First-principles data

With DFT (r2SCAN), we obtain for cubic ScN a unit cell volume of 91.73 Å³ and a number of atoms in the cell of 8.
Calculations on YNiSb (P6_3/mmc) with DFT (PBEsol) yield a unit cell volume (6 atoms) of 122.2 Å³ and a volume per atom of 20.37 Å³.